Computed values

Formula  Symmetry  Theory  Result
triclinic copper tungstate  No. 2  MACE-MPA-0 (machine-learned potential)  unit-cell volume 142.7 Å³; number of formula units Z 2
beta-silicon carbide  -  r2SCAN  unit-cell volume (Z = 4) 83.08 Å³
Y5Ge2O12  No. 12  HSE06  volume of the conventional unit cell (38 atoms) 479.5 Å³
BaHF3  No. 33  PBE  volume of the unit cell 332.2 Å³; number of formula units Z 4; volume per atom 16.61 Å³
L12 scandium trialuminide  -  PBEsol, at 300 K with vibrations, on the crystal relaxed again in that  cell volume 68.48 Å³; number of atoms in the cell 4
Li  Fm-3m  PET-OMat-S (machine-learned potential)  conventional cell volume 80.34 Å³; number of atoms in the cell 4
MgSnPBi  No. 24  PBEsol  unit-cell volume 478.8 Å³; number of formula units Z 4
Ca2Pd3  No. 166  r2SCAN+rVV10  volume of the conventional unit cell (hexagonal axes) 313.9 Å³; number of atoms in the cell 15
Mo2SSe3  No. 8  optB88-vdW  cell volume V 246.7 Å³; number of formula units Z 2; volume per atom 20.56 Å³
KBi2Cl7  P-1  r2SCAN+rVV10  unit cell volume (20 atoms) 566.4 Å³
PtCu7  Fm-3m  r2SCAN+rVV10  cell volume 380.2 Å³; number of formula units Z 4
Ti2CSe2  No. 139  r2SCAN+rVV10  cell volume (Z = 2) 194.4 Å³